compound & space group & theory & total magnetic moment [μB per formula unit] \\
\hline
UO$_3$ & Pmmm, no. 47 & r²SCAN & 0.00 \\